{"compound": "LiI", "space_group": "P63mc", "method": "r2SCAN+rVV10", "energy above hull [meV/atom]": 0.0, "cohesive energy [eV/atom]": 2.90, "density [g/cm³]": 3.46, "formation energy with spin-orbit coupling [eV/atom]": -1.349, "lab value": "LiI (Fm-3m): cohesive energy = 130 kcal/mol, or 2.82 eV per atom (heat of vaporization), density = 4.06 g/cm³ (298 K); LiI (cubic, Fm-3m): formation enthalpy = -270.3 kJ/mol, or -1.401 eV/atom (298 K)"}
{"compound": "a-Ge0.8Ta0.2O2.1 deposited on 4H-SiC", "method": "r2SCAN with hybrid band edges", "remark": "a learned potential made the glass; this method failed a lab check: barrier for electrons", "electron barrier [eV]": 0.464}
{"compound": "indium(II) telluride", "space_group": "R-3m", "method": "r2SCAN+rVV10", "energy above hull [meV/atom]": 0.0, "cohesive energy [eV/atom]": 3.01, "density [g/cm³]": 5.60, "formation energy with spin-orbit coupling [eV/atom]": -0.431, "lab value": "InTe (I4/mcm): density = 6.29 g/cm³ (298 K), formation enthalpy = -17.2 kcal/mol (298 K)"}
{"compound": "VCuZn2", "space_group": "P4/mmm", "method": "DFT-r2SCAN", "mean interband ε2 from 800 to 2500 nm": 20}